{"compound": "Ru2CrAl", "space_group": "P4/mmm", "method": "r²SCAN", "hull distance [meV atom⁻¹]": 0.0, "atomization energy per atom [eV atom⁻¹]": 5.29, "electronic density of states at the Fermi level N(E_F) [per eV per atom]": 0.44, "unrenormalised electronic heat capacity coefficient [mJ/(mol K²)]": 4.16, "ρ [g cm⁻³]": 8.91}
{"compound": "WFeB", "space_group": "P-62m", "method": "r²SCAN", "hull distance [meV atom⁻¹]": 29, "atomization energy per atom [eV atom⁻¹]": 6.56, "electronic density of states at the Fermi level N(E_F) [per eV per atom]": 0.36, "unrenormalised electronic heat capacity coefficient [mJ/(mol K²)]": 2.55, "ρ [g cm⁻³]": 13.31, "ΔE_f with SOC [eV atom⁻¹]": -0.272}
{"compound": "TiCrP8", "space_group": "C2", "method": "PBEsol+DMFT", "Sommerfeld coefficient γ [mJ/(mol K²)]": 19.62}
{"compound": "Pa2InSb3", "space_group": "P-4m2", "method": "r2SCAN+rVV10", "hull distance [meV atom⁻¹]": 0.0, "atomization energy per atom [eV atom⁻¹]": 4.69, "electronic density of states at the Fermi level N(E_F) [per eV per atom]": 0.50, "unrenormalised electronic heat capacity coefficient [mJ/(mol K²)]": 7.08, "ρ [g cm⁻³]": 9.73, "ΔE_f with SOC [eV atom⁻¹]": -0.597}
{"compound": "CaNbB4", "space_group": "P6/mmm", "system": "(11-20) facet, thickness t = 4.6 Å", "method": "PBEsol+DMFT", "Sommerfeld coefficient γ [mJ/(mol K²)]": 3.846}
{"compound": "Ba3Pd7Al2", "space_group": "R-3m", "method": "r²SCAN", "hull distance [meV atom⁻¹]": 10, "atomization energy per atom [eV atom⁻¹]": 4.22, "electronic density of states at the Fermi level N(E_F) [per eV per atom]": 0.36, "unrenormalised electronic heat capacity coefficient [mJ/(mol K²)]": 10.1, "ρ [g cm⁻³]": 8.11}
{"compound": "Ca2Rh5AlB2", "space_group": "P4/mbm", "method": "r²SCAN", "hull distance [meV atom⁻¹]": 4, "atomization energy per atom [eV atom⁻¹]": 5.46, "electronic density of states at the Fermi level N(E_F) [per eV per atom]": 0.29, "unrenormalised electronic heat capacity coefficient [mJ/(mol K²)]": 6.9, "ρ [g cm⁻³]": 7.75}
{"compound": "Ti3Ta2Co2", "space_group": "C2/m", "method": "r²SCAN", "hull distance [meV atom⁻¹]": 100, "atomization energy per atom [eV atom⁻¹]": 5.77, "electronic density of states at the Fermi level N(E_F) [per eV per atom]": 0.59, "unrenormalised electronic heat capacity coefficient [mJ/(mol K²)]": 9.80, "ρ [g cm⁻³]": 9.65, "ΔE_f with SOC [eV atom⁻¹]": -0.140}
{"compound": "La2Cr2CSi2", "space_group": "I4/mmm", "method": "PBEsol+DMFT", "Sommerfeld coefficient γ [mJ/(mol K²)]": 17.920}
{"compound": "SrMn2N3", "space_group": "Cmcm", "system": "-1.5% biaxial strain in the (010) plane", "method": "PBEsol+DMFT", "Sommerfeld coefficient γ [mJ/(mol K²)]": 26.850}
{"compound": "La2PdZnAs2O2", "space_group": "P-4m2", "system": "+2.4% biaxial strain parallel to (110)", "method": "PBEsol+DMFT", "Sommerfeld coefficient γ [mJ/(mol K²)]": 10.376}
{"compound": "LaPt2CuAl", "space_group": "I-4m2", "method": "r²SCAN", "hull distance [meV atom⁻¹]": 59, "atomization energy per atom [eV atom⁻¹]": 5.48, "electronic density of states at the Fermi level N(E_F) [per eV per atom]": 0.41, "unrenormalised electronic heat capacity coefficient [mJ/(mol K²)]": 4.80, "ρ [g cm⁻³]": 10.79, "ΔE_f with SOC [eV atom⁻¹]": -0.903}